Computed values

1. Ba₃Au₂Si₄ [C2/m]: r²SCAN elastic constant (C11) 95.5 GPa, elastic constant (C12) 41.9 GPa, elastic constant (C13) 37.1 GPa, elastic constant (C22) 95.0 GPa, elastic constant (C23) 46.1 GPa, elastic constant (C33) 102 GPa
2. La₂Zn₆Ge₃ [P6̄2m]: r²SCAN elastic constant (C11) 163 GPa, elastic constant (C12) 43.3 GPa, elastic constant (C13) 44.5 GPa, elastic constant (C33) 149 GPa, elastic constant (C44) 56.2 GPa
3. Ca₂Pd₂Ga₃ [C2/m]: r²SCAN elastic constant (C44) 60.9 GPa, elastic constant (C55) 35.8 GPa, elastic constant (C66) 23.9 GPa, elastic constant (C15) -1.6 GPa, elastic constant (C25) -1.8 GPa, elastic constant (C35) 30.1 GPa
4. Ba₄Al₃Si [Pmm2]: r²SCAN elastic constant (C44) 13.9 GPa, elastic constant (C55) 11.8 GPa, elastic constant (C66) 24.2 GPa
5. La3Si5 [P-62c]: r²SCAN elastic constant (C11) 141 GPa, elastic constant (C12) 27.7 GPa, elastic constant (C13) 53.4 GPa, elastic constant (C33) 144 GPa, elastic constant (C44) 62.0 GPa
6. C₉H₁₀O₄ [P1̄]: r²SCAN+rVV10 elastic constant (C44) 6.4 GPa, elastic constant (C55) 13.5 GPa, elastic constant (C66) 11.5 GPa, elastic constant (C14) 0.1 GPa, elastic constant (C15) 14.9 GPa, elastic constant (C16) 4.0 GPa
7. Sc₃Ni₂Si₄ [Pnma]: r²SCAN elastic constant (C11) 232 GPa, elastic constant (C12) 80.6 GPa, elastic constant (C13) 80.6 GPa, elastic constant (C22) 240 GPa, elastic constant (C23) 90.5 GPa, elastic constant (C33) 190 GPa
8. BaV2(P2O7)2 [P-1]: r²SCAN+U elastic constant (C11) 160 GPa, elastic constant (C12) 33.8 GPa, elastic constant (C13) 15.8 GPa, elastic constant (C22) 139 GPa, elastic constant (C23) 15.9 GPa, elastic constant (C33) 95.6 GPa
9. TiRhPdAl [I4̄m2]: r²SCAN elastic constant (C11) 243 GPa, elastic constant (C12) 171 GPa, elastic constant (C13) 164 GPa, elastic constant (C33) 264 GPa, elastic constant (C44) 87.6 GPa, elastic constant (C66) 140 GPa
10. C6H6BBrO2 [P-1]: r²SCAN+rVV10 elastic constant (C44) 9.4 GPa, elastic constant (C55) 6.6 GPa, elastic constant (C66) 7.3 GPa, elastic constant (C14) 1.5 GPa, elastic constant (C15) 3.3 GPa, elastic constant (C16) -0.5 GPa
11. Y₂NiRh [P2₁/m]: r²SCAN elastic constant (C11) 124 GPa, elastic constant (C12) 82.9 GPa, elastic constant (C13) 60.7 GPa, elastic constant (C22) 119 GPa, elastic constant (C23) 80.9 GPa, elastic constant (C33) 120 GPa
12. Y₂GeP [Cmcm]: r²SCAN elastic constant (C11) 163 GPa, elastic constant (C12) 43.6 GPa, elastic constant (C13) 67.7 GPa, elastic constant (C22) 172 GPa, elastic constant (C23) 29.4 GPa, elastic constant (C33) 157 GPa